First-principles data

KAg$_2$SbS$_4$ in I-42m, No. 121 | r2SCAN | formation energy from the elements: -0.5 eV per atom
NaInSi$_2$O$_6$ pyroxene | r2SCAN | first-neighbor distance r(Si–O): 1.59 Å | first-neighbor distance r(In–O): 2.08 Å | first-neighbor distance r(Na–O): 2.36 Å
Au$_2$PSe in R-3m, No. 166 | PBEsol | electronic density of states near the Fermi level (within about 0.2 eV): 0.466 states/eV per atom | avg. Fermi velocity v$_F$: 8.105 10⁵ m/s
Ag$_2$CuAsSe$_4$ in I-4, No. 82 | Boltzmann equation in r2SCAN | r2SCAN average phonon linewidth-to-frequency ratio at room temperature: 11.4 %
BiInSe$_3$ in R3m, No. 160, temp. 300 K | r2SCAN+rVV10 | cubic anharmonic force as a percentage of the harmonic force at classical thermal displacements: 19 | percentage contribution of four-phonon processes to the scattering of heat-carrying phonons: 11 | coherences' conductivity κ$_C$ as a percentage of total lattice thermal conductivity: 13
LaFeO$_2$(O$_2$) in P-1, No. 2 | r2SCAN+U | T$_N$: 15 K | magnetic ordering temperature in the mean-field approximation: 26 K | Θ$_{CW}$: 20 K | bandwidth of the spin-wave dispersion: 10 meV | highest magnon speed: 0.71 km s⁻¹ | lowest magnon velocity: 0.34 km s⁻¹
Mg$_5$ZnO$_6$ in C2/m, No. 12, point defect H$_{\mathrm{i}}$, in the growth regime where the defect forms most readily | r2SCAN with HSE06 band edges | formation energy for E$_F$ in the middle of the band gap: 2.16 eV
TiV$_2$CN$_2$ in I4/mmm, No. 139 | HSE06 | formation energy from the elements: -1.0 eV per atom
GeNb$_2$O$_6$ in Cc, No. 9 | r2SCAN | elastic constant C$_{46}$: 9.8 GPa
SrFePoO$_6$ in C2, No. 5 | HSE06 | calculated band-gap energy: 1.9 eV
Zn$_3$(AsO$_4$)$_2$·4H$_2$O in P-1, No. 2 | r2SCAN (remark: without LO-TO splitting) | top zone-centre optical mode: 3505 cm^-1
Rb$_2$CaCeS$_4$ in P2/m, No. 10 | HSE06 | calculated band-gap energy: 2.1 eV